DFT results

We ran PBE on LaTaO$_{4}$ (lanthanum tantalate) (P2/c) and found that its unit-cell volume is 168.4 Å³, its number of atoms in the cell is 12 and its volume per atom is 14.03 Å³.

We ran r²SCAN-L on TiMoCAs (P6$_{3}$mc) and found that its unit cell volume (8 atoms) is 106.5 Å³.

We ran r2SCAN on SrMg$_{5}$Pt$_{2}$ (Immm) and found that its volume of the conventional unit cell is 361.8 Å³ and its number of formula units Z is 2.

When YTaO$_{4}$ (yttrium tantalate) (I-4m2) is calculated with PBEsol, the volume of the conventional unit cell (Z = 2) is 175.1 Å³.

When Mg$_{2}$Zn$_{3}$STe$_{4}$ (R3m) is calculated with PET-OMAD-S+D3(BJ) (machine-learned potential), the volume of the conventional unit cell (hexagonal axes, 30 atoms) is 811.6 Å³ and the volume per atom is 27.05 Å³.

When GdInS2 (R-3m) is calculated with PBEsol, the unit cell volume (hexagonal axes, Z = 3) is 299.9 Å³.

When fluoroperovskite cesium calcium fluoride is calculated with r²SCAN+rVV10, the unit cell volume (5 atoms) is 90.50 Å³ and the volume per atom is 18.10 Å³.

When Hg$_{2}$ZnSTe$_{2}$ (P3m1) is calculated with r2SCAN, the cell volume V (6 atoms) is 179.3 Å³.